First-principles data

compound	space group	theory	remark	result	observed
Au2SeS	Cm	r2SCAN+rVV10	-	energy above hull 4 meV/atom; cohesive energy 3.44 eV/atom; density 9.32 g/cm³; formation energy with spin-orbit coupling -0.082 eV/atom	-
CsUF5	Imma	r2SCAN+U	-	energy above hull 90 meV/atom; density 4.63 g/cm³	-
KInSb	C2/m	r2SCAN+rVV10	-	energy above hull 14 meV/atom; cohesive energy 2.61 eV/atom; density 4.29 g/cm³; formation energy with spin-orbit coupling -0.489 eV/atom	-
TiTa2O6	C2/m	DFT (r2SCAN)	-	energy above hull 37 meV/atom; cohesive energy 7.21 eV/atom; density 8.13 g/cm³; cohesive energy with spin-orbit coupling 7.11 eV/atom	-
PaMo2O8	Cm	DFT (r2SCAN)	-	energy above hull 92 meV/atom; cohesive energy 6.24 eV/atom; density 4.82 g/cm³; formation energy with spin-orbit coupling -2.583 eV/atom	-
Zr2Te4O11Cl2	P-1	r2SCAN+rVV10	-	energy above hull 0.0 meV/atom; cohesive energy 4.91 eV/atom; density 4.89 g/cm³; formation energy with spin-orbit coupling -1.951 eV/atom	-
AuIrBr4	C2/c	r2SCAN+rVV10	-	energy above hull 83 meV/atom; cohesive energy 3.10 eV/atom; density 6.30 g/cm³; formation energy with spin-orbit coupling -0.199 eV/atom	-
ZrCl3	C2/m	r2SCAN+rVV10	-	energy above hull 4 meV/atom; cohesive energy 4.59 eV/atom; density 3.23 g/cm³	ZrCl3 (hexagonal): density 3 g/cm³
BaAs	C2/m	r2SCAN+rVV10	-	energy above hull 38 meV/atom; cohesive energy 3.91 eV/atom; density 5.35 g/cm³	-
BaHgGeSe4	Ama2	r2SCAN+rVV10	-	energy above hull 0.0 meV/atom; cohesive energy 3.50 eV/atom; density 5.77 g/cm³; formation energy with spin-orbit coupling -0.956 eV/atom	density 5.812 g/cm³ (orthorhombic, 153 K, calculated from lattice parameters, X-ray)
La2Ni	P-62m	DFT (r2SCAN)	-	energy above hull 44 meV/atom; cohesive energy 4.34 eV/atom; states at Fermi level 1.10 per eV per atom; density 6.91 g/cm³	-
CaEu2TeO6	R-3	DFT (r2SCAN)	-	energy above hull 108 meV/atom; cohesive energy 5.14 eV/atom; density 6.76 g/cm³; formation energy with spin-orbit coupling -2.555 eV/atom	-
NaY2PaSe6	R3	r2SCAN+rVV10	-	energy above hull 56 meV/atom; cohesive energy 5.11 eV/atom; density 5.23 g/cm³; formation energy with spin-orbit coupling -1.824 eV/atom	-
K2Hf2O5	Pnna	DFT (r2SCAN)	-	energy above hull 5 meV/atom; cohesive energy 6.30 eV/atom; density 6.33 g/cm³; formation energy with spin-orbit coupling -3.115 eV/atom	-
CsZnMnF6	Imma	r2SCAN+U	-	energy above hull 2 meV/atom; density 4.31 g/cm³	-
Li4I3Br	Pmn21	r2SCAN+rVV10	-	energy above hull 7 meV/atom; cohesive energy 2.99 eV/atom; density 3.37 g/cm³; formation energy with spin-orbit coupling -1.438 eV/atom	-
RbInBiH	R3m	r2SCAN+rVV10	-	energy above hull 10 meV/atom; cohesive energy 2.40 eV/atom; density 5.40 g/cm³; formation energy with spin-orbit coupling -0.300 eV/atom	-
NaTlCeCl6	P-31c	r2SCAN+rVV10	-	energy above hull 36 meV/atom; cohesive energy 3.76 eV/atom; density 3.45 g/cm³; formation energy with spin-orbit coupling -2.000 eV/atom	-
CrHPO3·2H2O	P212121	r2SCAN+U	-	energy above hull 49 meV/atom; density 2.40 g/cm³	-
FrRhF6	R-3	DFT (r2SCAN)	-	energy above hull 0.0 meV/atom; density 5.00 g/cm³; formation energy with spin-orbit coupling -2.068 eV/atom	-
Ca3Mn2Si3O12	I41/a	r2SCAN+U	-	energy above hull 5 meV/atom; density 3.82 g/cm³	-
SrSiTeO6	P312	DFT (r2SCAN)	-	energy above hull 9 meV/atom; cohesive energy 5.17 eV/atom; density 4.88 g/cm³; formation energy with spin-orbit coupling -2.298 eV/atom	-
Cs2InP	Amm2	r2SCAN+rVV10	-	energy above hull 75 meV/atom; cohesive energy 2.35 eV/atom; density 4.21 g/cm³	-
Ba3NiSb2O9	P63/mmc	r2SCAN+U	-	energy above hull 0.0 meV/atom; density 6.66 g/cm³; formation energy with spin-orbit coupling -2.342 eV/atom	Ba3NiSb2O9 (hexagonal elpasolite, P63mc): density 6.64 g/cm³
Zn3(AsO4)2	P21/c	DFT (r2SCAN)	-	energy above hull 0.0 meV/atom; cohesive energy 4.06 eV/atom; density 4.93 g/cm³	Zn3(AsO4)2 (phase not stated): density 4.913 g/cm³ (288 K)
C12H10Cl2NNaO5	P-1	r2SCAN+rVV10	-	energy above hull 269 meV/atom; cohesive energy 4.92 eV/atom; density 1.77 g/cm³	-
Na3Tl3CaBr8	R-3m	r2SCAN+rVV10	-	energy above hull 31 meV/atom; cohesive energy 3.17 eV/atom; density 4.69 g/cm³; formation energy with spin-orbit coupling -1.503 eV/atom	-
Na3LaHo2Se6	C2/m	r2SCAN+rVV10	4f levels left out	energy above hull 8 meV/atom; density 5.41 g/cm³	-
NH4HF2	Pmna	r2SCAN+rVV10	-	energy above hull 0.0 meV/atom; cohesive energy 3.46 eV/atom; density 1.61 g/cm³	density 1.5 g/cm³ (solid, 298 K)
BaCuBr4	I-4m2	r2SCAN+rVV10	-	energy above hull 124 meV/atom; cohesive energy 3.41 eV/atom; density 4.01 g/cm³	-
CdInBr3	Pnma	r2SCAN+rVV10	-	energy above hull 0.0 meV/atom; cohesive energy 2.61 eV/atom; density 5.27 g/cm³	-
ZrTe6Cl6	Pbcm	r2SCAN+rVV10	-	energy above hull 0.0 meV/atom; cohesive energy 3.23 eV/atom; density 4.50 g/cm³; formation energy with spin-orbit coupling -1.007 eV/atom	-